Calculated properties

With r2SCAN meta-GGA, we obtain for SrCdZn2S4 (space group I-42m) an electronic dielectric permittivity εel (r2SCAN meta-GGA) of 5.01.
With HSE06 hybrid DFT, we obtain for CaNi2O4 (space group Pbcm) (remark: the magnetic order is undecided) a magnetization M of 0.00 Bohr magnetons per atom.
Calculations on the rhombohedral trifluoride-structured AlF3 (11−20)–Tl (0001) interface with r2SCAN+rVV10 yield an equilibrium interface separation deq of 2.85 angstrom.
With r2SCAN meta-GGA, we obtain for Ca6N3H2Br (space group P-3m1) a G of 41 GPa and a Young's modulus E of 98 GPa.
Calculations on 3C-silicon carbide with r2SCAN (on a learned potential's structures, which DFT didn't relax again where its forces were small, with any size correction from that potential's own relaxations) yield a migration energy Em of Cu_i along the easiest route of 1.66 eV.
With r2SCAN meta-GGA, we obtain for SrZn2F6 (space group C2/m) (biaxial ε∥ = -1.2%, (001) plane) a lowest optical-branch frequency at the BZ center (negative for an imaginary mode) of 76.48 cm^-1, a mean electronic dielectric constant ε∞ of 2.158 and a directionally averaged long-wavelength refractive index of 1.469.
Calculations on ordered BeGeAs0.5P1.5 (space group C2) with HSE06 hybrid DFT yield a calculated electronic band gap of 1.47 eV.
With r2SCAN meta-GGA, we obtain for Sr3In2Si2 (space group Immm) a ρλ figure of merit along the worst transport axis of 352 ×10⁻¹⁶ Ω m².
With r2SCAN+rVV10, we obtain for La6Sb2AsTe3 (space group C2/m) (remark: metallic, and in good metals electrons carry most of the heat) a B/G of 1.84, a longitudinal wave speed cL of 4.05 km/s, a speed of sound (transverse waves) of 2.28 km/s, a mean sound velocity vm of 2.53 km/s, a Debye temperature of 234 K and a κph,min of 0.46 W/(m K).
With r2SCAN meta-GGA, we obtain for paralstonite Ba0.5Ca0.5CO3 a valence-band hole effective mass within the ab plane of 2.1 m0.
With r2SCAN+U, we obtain for Ba2V(BO3)2 (space group C2/m) (at T = 600 K) a frequency below which phonons contribute 50% of κL of 64 cm^-1 and a frequency below which phonons contribute 90% of κL of 249 cm^-1.
Calculations on Mg7Ag2Au2 (space group Imm2) with r2SCAN meta-GGA yield a reflectance dip wavelength of 610 nm and a reflectivity at the dip of 69 %.
With r2SCAN meta-GGA, we obtain for PbInF4 (space group P-1) a conduction-band effective mass at 14° from [1−1−1] of 0.72 m0, a conduction-band effective mass at 17° from [110] of 1.0 m0 and a conduction-band effective mass at 16° from [101] of 1.2 m0.
With r2SCAN meta-GGA, we obtain for gold monosulfide (space group C2/c) an unscreened Drude plasma frequency ħω_p of 4.61 eV, a lowest of the three principal unscreened plasma energies of 1.84 eV, a lowest plasmon frequency of 14.12 eV, an αs (opaque sample) of 53 % and a hyperbolic bandwidth of 1.85 eV.
With r2SCAN meta-GGA, we obtain for BaCuAs2 (space group Fmm2) an As 4p PDOS per atom integrated over occupied states of 4.1 and a mean energy of the filled arsenic 4p states measured from the Fermi level of -2.57 eV.
With r2SCAN meta-GGA, we obtain for BaPd5As3 (space group Cmcm) an As 4p PDOS per atom integrated over occupied states of 3.7 and a mean energy of the filled arsenic 4p states measured from the Fermi level of -4.08 eV.